Computed values

When F$_{10}$Si$_3$ (space group P1, no. 1) is calculated with r²SCAN with independent particles and HSE06's gap, where absorption reaches 1 per μm, the threshold energy hν for an absorption coefficient of 1 per micron is 3.13 eV.